1. Ho14Si3As13 in P-3m1, species: O2: r²SCAN energy release (−ΔE) on reactive uptake of O2 10.57 eV per molecule, first-step O2 uptake by mass 0.7 %